Within r2SCAN, Hf3Ni3As4 (space group I-43d) is found to have a phonon contribution to the entropy (T = 50 K) of 31 J/(mol K), a phonon contribution to the entropy (T = 100 K) of 106 J/(mol K), a phonon contribution to the entropy (T = 200 K) of 237 J/(mol K), a phonon contribution to the entropy (T = 298 K) of 327 J/(mol K), a phonon contribution to the entropy (T = 600 K) of 496 J/(mol K) and a phonon contribution to the entropy (T = 1000 K) of 622 J/(mol K).
Within r2SCAN+U, Fe$_2$PdO$_5$ (space group C2/c) is found to have a phonon contribution to the entropy (T = 50 K) of 4.8 J/(mol K), a phonon contribution to the entropy (T = 100 K) of 26.4 J/(mol K), a phonon contribution to the entropy (T = 200 K) of 82.4 J/(mol K), a phonon contribution to the entropy (T = 298 K) of 135.2 J/(mol K), a phonon contribution to the entropy (T = 600 K) of 253.6 J/(mol K) and a phonon contribution to the entropy (T = 1000 K) of 350.4 J/(mol K).
Within r2SCAN+rVV10, Na3Y2ScSe6 (space group C2/m) is found to have a phonon contribution to the entropy (T = 50 K) of 43 J/(mol K), a phonon contribution to the entropy (T = 100 K) of 149 J/(mol K), a phonon contribution to the entropy (T = 200 K) of 319 J/(mol K), a phonon contribution to the entropy (T = 298 K) of 431 J/(mol K), a phonon contribution to the entropy (T = 600 K) of 635 J/(mol K) and a phonon contribution to the entropy (T = 1000 K) of 787 J/(mol K).
Within r2SCAN+U, Rb$_2$Ni$_2$TeO$_6$ (space group C2/m) is found to have a phonon contribution to the entropy (T = 50 K) of 23 J/(mol K), a phonon contribution to the entropy (T = 100 K) of 69 J/(mol K), a phonon contribution to the entropy (T = 200 K) of 165 J/(mol K), a phonon contribution to the entropy (T = 298 K) of 244 J/(mol K), a phonon contribution to the entropy (T = 600 K) of 414 J/(mol K) and a phonon contribution to the entropy (T = 1000 K) of 548 J/(mol K).
Within r2SCAN+rVV10, MgHg2S3 (space group Imm2) is found to have a phonon contribution to the entropy (T = 50 K) of 54.6 J/(mol K), a phonon contribution to the entropy (T = 100 K) of 102.0 J/(mol K), a phonon contribution to the entropy (T = 200 K) of 176.4 J/(mol K), a phonon contribution to the entropy (T = 298 K) of 229.2 J/(mol K), a phonon contribution to the entropy (T = 600 K) of 328.8 J/(mol K) and a phonon contribution to the entropy (T = 1000 K) of 404.4 J/(mol K).
YInSe$_3$ (space group P3m1) was studied in r2SCAN+rVV10, where its phonon contribution to the entropy (T = 50 K) equals 30.0 J/(mol K), its phonon contribution to the entropy (T = 100 K) equals 78.0 J/(mol K), its phonon contribution to the entropy (T = 200 K) equals 149.5 J/(mol K), its phonon contribution to the entropy (T = 298 K) equals 196.0 J/(mol K), its phonon contribution to the entropy (T = 600 K) equals 281.0 J/(mol K) and its phonon contribution to the entropy (T = 1000 K) equals 344.5 J/(mol K).
Within r2SCAN+rVV10, SnCuLa₃Se₇ (space group P6₃, #173) is found to have a phonon contribution to the entropy (T = 50 K) of 70 J/(mol K), a phonon contribution to the entropy (T = 100 K) of 191 J/(mol K), a phonon contribution to the entropy (T = 200 K) of 366 J/(mol K), a phonon contribution to the entropy (T = 298 K) of 479 J/(mol K), a phonon contribution to the entropy (T = 600 K) of 684 J/(mol K) and a phonon contribution to the entropy (T = 1000 K) of 836 J/(mol K).
Within r2SCAN, Ga$_2$TiO$_5$ (space group C2/c) is found to have a phonon contribution to the entropy (T = 50 K) of 7.2 J/(mol K), a phonon contribution to the entropy (T = 100 K) of 30.4 J/(mol K), a phonon contribution to the entropy (T = 200 K) of 88.0 J/(mol K), a phonon contribution to the entropy (T = 298 K) of 140.8 J/(mol K), a phonon contribution to the entropy (T = 600 K) of 259.2 J/(mol K) and a phonon contribution to the entropy (T = 1000 K) of 356.0 J/(mol K).
AgZnNi$_2$F$_8$ (space group C2/m) was studied in r2SCAN+U, where its phonon contribution to the entropy (T = 50 K) equals 22 J/(mol K), its phonon contribution to the entropy (T = 100 K) equals 80 J/(mol K), its phonon contribution to the entropy (T = 200 K) equals 203 J/(mol K), its phonon contribution to the entropy (T = 298 K) equals 299 J/(mol K), its phonon contribution to the entropy (T = 600 K) equals 492 J/(mol K) and its phonon contribution to the entropy (T = 1000 K) equals 641 J/(mol K).
VB4O7 (space group Cmcm) was studied in r2SCAN+U, where its phonon contribution to the entropy (T = 50 K) equals 1 J/(mol K), its phonon contribution to the entropy (T = 100 K) equals 13 J/(mol K), its phonon contribution to the entropy (T = 200 K) equals 53 J/(mol K), its phonon contribution to the entropy (T = 298 K) equals 102 J/(mol K), its phonon contribution to the entropy (T = 600 K) equals 240 J/(mol K) and its phonon contribution to the entropy (T = 1000 K) equals 372 J/(mol K).
Ba$_2$CuScO$_4$ (space group P4/mmm) was studied in r2SCAN, where its phonon contribution to the entropy (T = 50 K) equals 22.4 J/(mol K), its phonon contribution to the entropy (T = 100 K) equals 71.2 J/(mol K), its phonon contribution to the entropy (T = 200 K) equals 156.8 J/(mol K), its phonon contribution to the entropy (T = 298 K) equals 220.0 J/(mol K), its phonon contribution to the entropy (T = 600 K) equals 347.2 J/(mol K) and its phonon contribution to the entropy (T = 1000 K) equals 445.6 J/(mol K).
Within r2SCAN+rVV10, B2 USb is found to have a phonon contribution to the entropy (T = 50 K) of 16.0 J/(mol K), a phonon contribution to the entropy (T = 100 K) of 40.8 J/(mol K), a phonon contribution to the entropy (T = 200 K) of 72.2 J/(mol K), a phonon contribution to the entropy (T = 298 K) of 91.6 J/(mol K), a phonon contribution to the entropy (T = 600 K) of 126.0 J/(mol K) and a phonon contribution to the entropy (T = 1000 K) of 151.4 J/(mol K).
Within r2SCAN+U, Sr$_6$Co$_5$O$_{15}$ (space group C2) is found to have a phonon contribution to the entropy (T = 50 K) of 36 J/(mol K), a phonon contribution to the entropy (T = 100 K) of 133 J/(mol K), a phonon contribution to the entropy (T = 200 K) of 341 J/(mol K), a phonon contribution to the entropy (T = 298 K) of 520 J/(mol K), a phonon contribution to the entropy (T = 600 K) of 915 J/(mol K) and a phonon contribution to the entropy (T = 1000 K) of 1232 J/(mol K).
Within r2SCAN, CsHIF$_7$ (space group P$\bar{1}$) is found to have a phonon contribution to the entropy (T = 50 K) of 62 J/(mol K), a phonon contribution to the entropy (T = 100 K) of 131 J/(mol K), a phonon contribution to the entropy (T = 200 K) of 233 J/(mol K), a phonon contribution to the entropy (T = 298 K) of 307 J/(mol K), a phonon contribution to the entropy (T = 600 K) of 457 J/(mol K) and a phonon contribution to the entropy (T = 1000 K) of 576 J/(mol K).
Within r2SCAN, Na4CuAuAs2 (space group C2/m) is found to have a phonon contribution to the entropy (T = 50 K) of 42.4 J/(mol K), a phonon contribution to the entropy (T = 100 K) of 120.0 J/(mol K), a phonon contribution to the entropy (T = 200 K) of 235.2 J/(mol K), a phonon contribution to the entropy (T = 298 K) of 310.4 J/(mol K), a phonon contribution to the entropy (T = 600 K) of 446.4 J/(mol K) and a phonon contribution to the entropy (T = 1000 K) of 548.0 J/(mol K).
K$_3$CeY$_2$Se$_6$ (space group C2/m) was studied in r2SCAN+rVV10, where its phonon contribution to the entropy (T = 50 K) equals 55 J/(mol K), its phonon contribution to the entropy (T = 100 K) equals 176 J/(mol K), its phonon contribution to the entropy (T = 200 K) equals 354 J/(mol K), its phonon contribution to the entropy (T = 298 K) equals 467 J/(mol K), its phonon contribution to the entropy (T = 600 K) equals 673 J/(mol K) and its phonon contribution to the entropy (T = 1000 K) equals 824 J/(mol K).